Simulation summary

Calculations on Nb6W [C2/m] with r2SCAN meta-GGA yield a conventional cell volume of 247.2 Å³ and a number of formula units Z of 2.

With GGA-PBEsol, we obtain for Ba2SrAu [P4/mmm] a unit-cell volume of 168.6 Å³, a number of atoms in the cell of 4 and a volume per atom of 42.15 Å³.

With r2SCAN+rVV10, we obtain for UB2O6 (uranyl metaborate) [C2/c] a unit cell volume (36 atoms) of 447.8 Å³ and a volume per atom of 12.44 Å³.

With PET-OMat-S (machine-learned potential), we obtain for Hf5Ru4In [P4/mmm] a volume of the conventional unit cell of 181.7 Å³, a number of formula units Z of 1 and a volume per atom of 18.17 Å³.

Calculations on hcp elemental magnesium with r2SCAN meta-GGA yield a conventional cell volume of 44.84 Å³ and a number of atoms in the cell of 2.

Calculations on KRh2O4 [Pm] with r2SCAN meta-GGA yield a cell volume of 100.5 Å³ and a number of formula units Z of 1.

Calculations on PtSiC [F-43m] with DFT-LDA yield a unit-cell volume of 157.9 Å³, a number of atoms in the cell of 12 and a volume per atom of 13.16 Å³.

With GGA-PBEsol, we obtain for Hf2WTiC4 [R3m] a volume of the unit cell (hexagonal axes) of 266.1 Å³ and a number of atoms in the cell of 24.

With SevenNet-l3i5 (machine-learned potential), we obtain for BeTe [P42/mnm] a cell volume V (Z = 4) of 191.1 Å³.

With PET-OMAD-S (machine-learned potential), we obtain for K2SnGeCl6 [P4/mmm] a unit cell volume of 302.2 Å³ and a number of formula units Z of 1.

Calculations on SbPI6 [R3] with r2SCAN+rVV10 yield a conventional cell volume (hexagonal axes) of 963.1 Å³ and a number of atoms in the cell of 24.

With PET-OMat-S (machine-learned potential), we obtain for MnFePt2 [I-4m2] a cell volume of 115.6 Å³, a number of formula units Z of 2 and a volume per atom of 14.45 Å³.

With r2SCAN+rVV10, we obtain for Na2Li2AgCl5 [Immm] a volume of the unit cell (Z = 2) of 388.2 Å³.

With rev-vdW-DF2, we obtain for W2TiMoSe8 [P3m1] a cell volume V (Z = 1) of 250.9 Å³.

With HSEsol, we obtain for hexagonal phosphoric anhydride [R3c] a volume of the conventional unit cell (hexagonal axes, 84 atoms) of 1462 Å³.

Calculations on Fe2IrGa [F-43m] with r2SCAN+rVV10 yield a unit cell volume (Z = 4) of 205.1 Å³.

Calculations on CaLaNiO4 [I4mm] with r2SCAN meta-GGA yield a volume of the unit cell of 172.1 Å³ and a number of atoms in the cell of 14.

With GGA-PBEsol, we obtain for TaVNi12Ga2 [I4/mmm] a unit cell volume of 356.8 Å³, a number of atoms in the cell of 32 and a volume per atom of 11.15 Å³.

Calculations on L12 Ni3Fe [Pm-3m] with GGA-PBEsol yield a unit cell volume (Z = 1) of 42.39 Å³.

With GGA-PBEsol, we obtain for willemite-II trisilicon tetranitride a volume of the conventional unit cell (Z = 4) of 269.2 Å³.

With DFT-LDA, we obtain for ZnHg3S4 [Amm2] a volume of the conventional unit cell of 366.7 Å³ and a number of formula units Z of 2.

With PET-OMAD-S (machine-learned potential), we obtain for gamma-TiCu [P4/nmm] a volume of the conventional unit cell (4 atoms) of 55.27 Å³.

Calculations on NaLiTe [P4/nmm] with r2SCAN meta-GGA yield a volume of the conventional unit cell (Z = 2) of 150.1 Å³.

With r2SCAN meta-GGA, we obtain for cubic cadmium peroxide [Pa-3] a cell volume V of 150.0 Å³ and a number of formula units Z of 4.